First-principles data

| crystal | theory | magnetic moment [μB/formula unit] |
|---|---|---|
| C15 Ir₂Gd | B3LYP | 7.04 |